r2SCAN with HSE06 band edges predicts that an arsenic antisite on the gallium site in Ga27As26N (No. 1) (site 1a at 0.26 0.52 0.93) (remark: further charges may be stable) has a zero phonon line (electron capture at charge +2) of 0.62 eV, a relaxation energy (electron capture at charge +2) of 0.16 eV, a mean phonon energy (electron capture at charge +2) of 24 meV, a lower bound on the Huang Rhys factor (electron capture at charge +2) of 6.8, a classical barrier to nonradiative capture (electron capture at charge +2) of 0.34 eV and an emission peak if radiative (electron capture at charge +2) of 0.46 eV.
r2SCAN+rVV10 with HSE06 band edges predicts that interstitial Se in zinc-blende CdSe (F-43m) has a zero phonon line (electron capture at charge +1) of 1.12 eV, a relaxation energy (electron capture at charge +1) of 0.25 eV, an emission peak if radiative (electron capture at charge +1) of 0.86 eV and an emission width at 300 K (electron capture at charge +1) of 0.27 eV.